r2SCAN gives strontium gallium tantalate in C2/m, no. 12 (remark: without LO-TO splitting) a maximum zone-center phonon frequency (no LO-TO splitting) of 854 cm-1.

r2SCAN predicts that Sn2RuLa5 in Pbam, no. 55 has an unscreened plasma frequency of 2.01 eV, an rms electron group velocity at E_F of 2.37 ×10⁵ m/s, a resistivity–mean free path product (ρλ) of 30.8 ×10⁻¹⁶ Ω m², a min. plasma freq. of 1.84 eV, a highest plasma frequency ω_p in any direction of 2.23 eV and a resistivity scaling figure of merit ρλ for the best axis of 23.4 ×10⁻¹⁶ Ω m².